| Formula | Space group | Case | Theory | Remark | Formation energy with Fermi level in mid gap [eV] |
|---|---|---|---|---|---|
| ordered BeSn0.5Si0.5As2 | I-4 | point defect Sb_Sn, under the most favorable growth conditions for the defect | r2SCAN with HSE06 band edges | - | 0.72 |
| Li2O | Fm-3m | vanadium atom occupying a Li lattice site, under the most favorable growth conditions for the defect | r2SCAN with HSE06 band edges | - | 2.34 |
| chalcopyrite In0.5Ga0.5P | I-42d | point defect V_P, under the most favorable growth conditions for the defect | r2SCAN with HSE06 band edges | - | 2.12 |
| α-LiAlSi2O6 | - | point defect Mg_Al, under the most favorable growth conditions for the defect | r2SCAN with HSE06 band edges | further charges may be stable | -0.58 |
| Al2SiTe | I-42d | Si on Te's site, in the growth that favours it most | r2SCAN+rVV10 with HSE06 band edges | - | 1.54 |
| ordered Mg0.5Zn0.5O | R-3m | point defect Li_Zn, under the most favorable growth conditions for the defect | r2SCAN with HSE06 band edges | further charges may be stable | -0.47 |
| Ta3SBr7 | Cm | point defect Cl_Br, 4b position, fractional coordinates 0.18, 0.25, 0.27, optimal growth conditions for forming the defect | r2SCAN+rVV10 with HSE06 band edges | - | 0.01 |
| SrCuAs | P63/mmc | Sr on Cu's site, in the growth that favours it most | r2SCAN with HSE06 band edges | - | 2.94 |
| SiSeS | Cmmm | point defect F_Se, under the most favorable growth conditions for the defect | r2SCAN+rVV10 with HSE06 band edges | - | 1.65 |
| Ba3CdTa2O9 | P-3m1 | point defect V_Ba, Wyckoff position 2d (1/3, 2/3, 0.34), most favorable growth conditions for the defect | r2SCAN with HSE06 band edges | further charges may be stable | 0.08 |
| BiSe2 | C2/m | point defect I_Se, Wyckoff position 4i (0.31, 0, 0.38), at the chemical potential limit that most favours the defect | r2SCAN+rVV10 with HSE06 band edges | - | 1.06 |
| Cd4Te3Se | R3m | In on Cd's site, site 3a at 0 0 0.74, in the growth that favours it most | r2SCAN+rVV10 with HSE06 band edges | - | -0.20 |
| luzonite Ga3AlAs4 | P-43m | C on As's site, in the growth that favours it most | r2SCAN with HSE06 band edges | - | 1.34 |
| Ba2Si | Pnma | interstitial Si, in the growth that favours it most | r2SCAN with HSE06 band edges | further charges may be stable | 1.24 |
| Ruddlesden–Popper Sr3Ti2O7 | I4/mmm | Li on Sr's site, site 4e at 0 0 0.18, in the growth that favours it most | r2SCAN with HSE06 band edges | further charges may be stable | 1.26 |
| KNaNdTaO5 | P4/nmm | point defect Mg_Nd, under the most favorable growth conditions for the defect | r2SCAN with HSE06 band edges | further charges may be stable | 1.53 |
| trigonal YOF | - | point defect Mg_Y, under the most favorable growth conditions for the defect | r2SCAN with HSE06 band edges | - | 0.64 |
| Cu2HfTe2S | C2/m | point defect H_i, under the most favorable growth conditions for the defect | r2SCAN with HSE06 band edges | - | 1.97 |
| tetragonal rutile SnO2 | - | point defect Br_O, under the most favorable growth conditions for the defect | r2SCAN with HSE06 band edges | further charges may be stable | 2.78 |
| Na2PtH6 | Fm-3m | Mg on Na's site, in equilibrium with the phases into which the crystal would decompose | r2SCAN with HSE06 band edges | - | 0.24 |
| 2H-GaP | - | point defect Sm_Ga, under the most favorable growth conditions for the defect | r2SCAN with HSE06 band edges | - | 2.59 |
| argyrodite Ag8GeS6 | - | point defect H_i, under the most favorable growth conditions for the defect | r2SCAN with HSE06 band edges | - | 0.98 |
| SrWON2 | P1 | N on O's site, site 1a at 0.77 0.72 0.27, in equilibrium with the phases into which the crystal would decompose | r2SCAN with HSE06 band edges | - | 0.79 |
| Zn3TeS2 | Cc | point defect N_Te, under the most favorable growth conditions for the defect | r2SCAN with HSE06 band edges | - | 1.69 |